Calculated properties

Task: estimate the r2SCAN result for trigonal Mn₁₂N₅ (space group P3̄1m).
Answer: Mn 3d orbital occupancy per atom 5.5, occupied Mn 3d band centre relative to E_F -3.22 eV, N 2p orbital occupancy per atom 4.4 and occupied N 2p band centre relative to E_F -6.08 eV

Task: estimate the r2SCAN result for monoclinic La₆Ir₃Ga (space group P2₁/m).
Answer: La 5d orbital occupancy per atom 2.1, occupied La 5d band centre relative to E_F -2.20 eV, La 4f orbital occupancy per atom 0.2, occupied La 4f band centre relative to E_F -2.14 eV, Ir 5d orbital occupancy per atom 8.0 and occupied Ir 5d band centre relative to E_F -2.70 eV

Task: estimate the r2SCAN result for monoclinic Na₃UV₂S₆ (space group C2/m).
Answer: U 6d orbital occupancy per atom 2.6, U 5f orbital occupancy per atom 2.9, mean energy of the filled uranium 5f states measured from the valence band edge -1.40 eV, V 3d orbital occupancy per atom 3.7, mean energy of the filled vanadium 3d states measured from the valence band edge -1.43 eV and S 3p orbital occupancy per atom 4.8

Task: estimate the r2SCAN+rVV10 result for rhombohedral TlInAl₂Cl₈ (space group R3̄).
Answer: Tl 6s orbital occupancy per atom 2.0, mean energy of the filled thallium 6s states measured from the valence band edge -3.22 eV, Tl 6p orbital occupancy per atom 0.6, In 5s orbital occupancy per atom 2.0, mean energy of the filled indium 5s states measured from the valence band edge -1.46 eV and In 5p orbital occupancy per atom 0.6

Q: What does r2SCAN give for cubic Zr₄Rh₇Ge₆ (space group Im3̄m)?
A: The Zr 4d orbital occupancy per atom is 2.9, the occupied Zr 4d band centre relative to E_F is -3.14 eV, the Rh 4d orbital occupancy per atom is 8.3, the occupied Rh 4d band centre relative to E_F is -3.37 eV, the Ge 4s orbital occupancy per atom is 1.3 and the occupied Ge 4s band centre relative to E_F is -9.78 eV.

Task: estimate the r2SCAN result for hexagonal Zr₆Si₂P (space group P6̄2m).
Answer: Zr 4d orbital occupancy per atom 3.1, occupied Zr 4d band centre relative to E_F -1.80 eV, Si 3p orbital occupancy per atom 3.1, occupied Si 3p band centre relative to E_F -2.66 eV, P 3p orbital occupancy per atom 3.7 and occupied P 3p band centre relative to E_F -4.30 eV

Task: estimate the r2SCAN+rVV10 result for triclinic C₈H₁₂N₂O₄ (space group P1̄).
Answer: N 2p orbital occupancy per atom 3.6 and mean energy of the filled nitrogen 2p states measured from the valence band edge -4.12 eV

Q: What does r2SCAN+rVV10 give for Tl2AcSbS4 (space group Imma)?
A: The Tl 6s orbital occupancy per atom is 1.9, the mean energy of the filled thallium 6s states measured from the valence band edge is -4.38 eV, the Tl 6p orbital occupancy per atom is 0.9, the Ac 6d orbital occupancy per atom is 1.8, the Ac 5f orbital occupancy per atom is 0.5 and the mean energy of the filled actinium 5f states measured from the valence band edge is -2.97 eV.

Task: estimate the r2SCAN result for wittichenite BiCu₃S₃.
Answer: Bi 6s orbital occupancy per atom 1.9, mean energy of the filled bismuth 6s states measured from the valence band edge -11.08 eV, Bi 6p orbital occupancy per atom 2.3, Cu 3d orbital occupancy per atom 9.7, mean energy of the filled copper 3d states measured from the valence band edge -2.17 eV and S 3p orbital occupancy per atom 4.8

Task: estimate the r2SCAN result for Ba2CaO2F2 (space group I4/mmm).
Answer: Ba 5p orbital occupancy per atom 5.9, mean energy of the filled barium 5p states measured from the valence band edge -11.78 eV, O 2p orbital occupancy per atom 5.4, mean energy of the filled oxygen 2p states measured from the valence band edge -1.14 eV, F 2p orbital occupancy per atom 5.8 and mean energy of the filled fluorine 2p states measured from the valence band edge -4.29 eV

Q: What does r2SCAN give for LaAg5Se4 (space group Immm)?
A: The Ag 4d orbital occupancy per atom is 9.9, the occupied Ag 4d band centre relative to E_F is -3.99 eV, the La 5d orbital occupancy per atom is 1.8, the La 4f orbital occupancy per atom is 0.2, the occupied La 4f band centre relative to E_F is -1.52 eV and the Se 4p orbital occupancy per atom is 4.8.

Task: estimate the r2SCAN result for monoclinic Ni₂Ru₂Rh (space group C2/m).
Answer: Ni 3d orbital occupancy per atom 8.8, occupied Ni 3d band centre relative to E_F -2.06 eV, Ru 4d orbital occupancy per atom 7.2, occupied Ru 4d band centre relative to E_F -3.26 eV, Rh 4d orbital occupancy per atom 8.2 and occupied Rh 4d band centre relative to E_F -3.51 eV

Q: What does r2SCAN give for tetragonal Sr₂Pt₄Zn₃Ga (space group P4̄m2)?
A: The Pt 5d orbital occupancy per atom is 9.3, the occupied Pt 5d band centre relative to E_F is -3.23 eV, the Zn 3d orbital occupancy per atom is 10, the occupied Zn 3d band centre relative to E_F is -7.29 eV, the Ga 4s orbital occupancy per atom is 1.5 and the occupied Ga 4s band centre relative to E_F is -6.53 eV.

Q: What does r2SCAN give for orthorhombic YPd₄Si (space group Cmmm)?
A: The Y 4d orbital occupancy per atom is 1.8, the occupied Y 4d band centre relative to E_F is -2.99 eV, the Pd 4d orbital occupancy per atom is 9.3, the occupied Pd 4d band centre relative to E_F is -3.37 eV, the Si 3p orbital occupancy per atom is 2.9 and the occupied Si 3p band centre relative to E_F is -4.04 eV.

Q: What does r2SCAN+U+rVV10 give for hexagonal NH₄Ti(C₂O₄)₂·2H₂O (space group P6₄22)?
A: The C 2p orbital occupancy per atom is 1.4, the mean energy of the filled carbon 2p states measured from the valence band edge is -7.03 eV, the O 2p orbital occupancy per atom is 4.7 and the mean energy of the filled oxygen 2p states measured from the valence band edge is -5.02 eV.

Q: What does r2SCAN+rVV10 give for triclinic C₁₂H₁₄O₂S (space group P1̄)?
A: The S 3p orbital occupancy per atom is 2.8 and the mean energy of the filled sulfur 3p states measured from the valence band edge is -4.94 eV.

Task: estimate the r2SCAN+U result for triclinic BaCo₂SbF₈ (space group P1̄).
Answer: Sb 5p orbital occupancy per atom 1.0, occupied Sb 5p band centre relative to E_F -8.74 eV, F 2p orbital occupancy per atom 5.6 and occupied F 2p band centre relative to E_F -7.15 eV

Q: What does r2SCAN+rVV10 give for monoclinic K₂ReS₄ (space group P2₁/m)?
A: The K 3p orbital occupancy per atom is 6.0, the occupied K 3p band centre relative to E_F is -14.33 eV, the Re 5d orbital occupancy per atom is 5.1, the occupied Re 5d band centre relative to E_F is -4.85 eV, the S 3p orbital occupancy per atom is 4.6 and the occupied S 3p band centre relative to E_F is -3.56 eV.

Q: What does r2SCAN+U give for cubic GdCu₃Mn₄O₁₂ (space group Im3̄)?
A: The Mn 3d orbital occupancy per atom is 4.8, the occupied Mn 3d band centre relative to E_F is -5.00 eV, the O 2p orbital occupancy per atom is 5.0 and the occupied O 2p band centre relative to E_F is -4.20 eV.

Task: estimate the r2SCAN+rVV10 result for monoclinic SnNbF₇ (space group P2₁/m).
Answer: Sn 5s orbital occupancy per atom 1.8, mean energy of the filled tin 5s states measured from the valence band edge -2.43 eV, Sn 5p orbital occupancy per atom 0.7, mean energy of the filled tin 5p states measured from the valence band edge -4.28 eV, Nb 4d orbital occupancy per atom 2.2 and mean energy of the filled niobium 4d states measured from the valence band edge -5.48 eV

Q: What does r2SCAN give for monoclinic Mn₃Te₂Se₂ (space group C2/m)?
A: The Se 4p orbital occupancy per atom is 4.8 and the occupied Se 4p band centre relative to E_F is -3.16 eV.

Q: What does r2SCAN give for monoclinic CsBC₂F₈ (space group P2₁/m)?
A: The Cs 5p orbital occupancy per atom is 6.0, the mean energy of the filled cesium 5p states measured from the valence band edge is -5.40 eV, the B 2p orbital occupancy per atom is 1.4, the mean energy of the filled boron 2p states measured from the valence band edge is -4.51 eV, the C 2p orbital occupancy per atom is 1.7 and the mean energy of the filled carbon 2p states measured from the valence band edge is -6.61 eV.

Task: estimate the r2SCAN result for rhombohedral Sr₂ZnRhO₆ (space group R3̄).
Answer: Zn 3d orbital occupancy per atom 9.9, mean energy of the filled zinc 3d states measured from the valence band edge -4.59 eV, Rh 4d orbital occupancy per atom 6.5, mean energy of the filled rhodium 4d states measured from the valence band edge -4.77 eV, O 2p orbital occupancy per atom 5.1 and mean energy of the filled oxygen 2p states measured from the valence band edge -2.19 eV

Task: estimate the r2SCAN result for cubic Ni₂ZnSn (space group Fm3̄m).
Answer: Sn 5p orbital occupancy per atom 3.4 and occupied Sn 5p band centre relative to E_F -4.47 eV

Task: estimate the r2SCAN+U result for monoclinic bismuth manganite (space group Cc).
Answer: Bi 6s orbital occupancy per atom 1.8, occupied Bi 6s band centre relative to E_F -9.75 eV, Bi 6p orbital occupancy per atom 1.3, occupied Bi 6p band centre relative to E_F -4.92 eV, Mn 3d orbital occupancy per atom 4.9 and occupied Mn 3d band centre relative to E_F -4.27 eV

Task: estimate the r2SCAN result for Sc2MgCSb (space group P4/mmm).
Answer: Sb 5p orbital occupancy per atom 4.2 and occupied Sb 5p band centre relative to E_F -3.90 eV

Task: estimate the r2SCAN+rVV10 result for triclinic HgAsP (space group P1̄).
Answer: Hg 5d orbital occupancy per atom 10, occupied Hg 5d band centre relative to E_F -7.13 eV, As 4s orbital occupancy per atom 1.8, occupied As 4s band centre relative to E_F -11.11 eV, As 4p orbital occupancy per atom 3.3 and occupied As 4p band centre relative to E_F -4.31 eV

Q: What does r2SCAN+rVV10 give for InAsS4 (space group I-4)?
A: The S 3p orbital occupancy per atom is 4.5 and the mean energy of the filled sulfur 3p states measured from the valence band edge is -2.07 eV.

Task: estimate the r2SCAN result for trigonal LiAg(BF₄)₂ (space group P3̄m1).
Answer: Ag 4d orbital occupancy per atom 10, mean energy of the filled silver 4d states measured from the valence band edge -0.23 eV, B 2p orbital occupancy per atom 0.8, mean energy of the filled boron 2p states measured from the valence band edge -6.48 eV, F 2p orbital occupancy per atom 5.6 and mean energy of the filled fluorine 2p states measured from the valence band edge -4.24 eV